First-principles data

| Formula | Space group | System | Method | Average outward relaxation of the first-neighbor shell around the defect [Å] | Maximum host-atom displacement [Å] |
|---|---|---|---|---|---|
| tetragonal TiTaNbC₃ | I4mm, no. 107 | neutral antisite Ti on the Nb sublattice, 30-atom simulation cell | DFT-r2SCAN | -0.022 | 0.029 |
| HfSn3O8 | P2/m | neutral O vacancy (site 4 of 4), 24-atom cell | DFT-PBE | 0.008 | 0.153 |
| monoclinic HfZr₂Ti₂N₅ | C2/m, no. 12 | neutral missing Ti atom, 30-atom simulation cell | DFT-r2SCAN | 0.129 | 0.167 |